Within r2SCAN, NiRh3In4 in I4/mmm is found to have a unit cell volume of 259.0 Å³ and a number of formula units Z of 2.